Simulation summary

YAl₂N₃ in No. 164
functional: PET-MAD-S 1.6 (machine-learned potential)
cell volume (6 atoms): 61.94 Å³
volume per atom: 10.32 Å³

HfIrNiSi₃ in No. 160
functional: r2SCAN
cell volume (hexagonal axes): 281.6 Å³
number of formula units Z: 3
volume per atom: 15.64 Å³

PdPt₂NiSi₄ in No. 6
functional: LDA
cell volume: 110.9 Å³
number of formula units Z: 1
volume per atom: 13.87 Å³

FeMo₁₇N₃₆ in No. 8
functional: r2SCAN
cell volume: 1016 Å³
number of atoms in the cell: 108

AuGa in No. 62
functional: PET-OMat-S (machine-learned potential)
remark: doubtful: it relaxed to a cell whose proportions differ from the given one's by over 8%
cell volume: 147.6 Å³
number of formula units Z: 4
volume per atom: 18.45 Å³

Fr2BiNpO6 in Fm-3m
functional: r2SCAN
cell volume: 714.4 Å³
number of formula units Z: 4
volume per atom: 17.86 Å³

Ca2AgNiN2 in Pmmm
functional: r2SCAN
cell volume: 95.76 Å³
number of atoms in the cell: 6
volume per atom: 15.96 Å³

NiPdZn2As2 in P-4m2
functional: HSE06
cell volume: 96.73 Å³
number of atoms in the cell: 6

Sn₂InN in No. 160
functional: MACE-MPA-0 (machine-learned potential)
cell volume (hexagonal axes, Z = 3): 267.9 Å³

rutile VO₂ in No. 136
functional: LDA
cell volume (6 atoms): 55.97 Å³

Sc3PtGa2 in P4/mmm
functional: r2SCAN
cell volume (Z = 1): 110.1 Å³

La₂Y₄Li₅Cu in No. 139
functional: SevenNet-l3i5 (machine-learned potential)
cell volume (24 atoms): 625.4 Å³

Fe₇Ru in No. 187
functional: PBEsol
cell volume (Z = 1): 82.46 Å³
volume per atom: 10.31 Å³

BC₄N in No. 156
functional: HSE06
cell volume (12 atoms): 68.16 Å³
volume per atom: 5.680 Å³

Zn₄TeO₇ in No. 216
functional: PBEsol
cell volume (Z = 4): 644.2 Å³

I₈Br₃Cl in No. 1
functional: PET-OMat-S+D3(BJ) (machine-learned potential)
cell volume: 465.0 Å³
number of formula units Z: 1
volume per atom: 38.75 Å³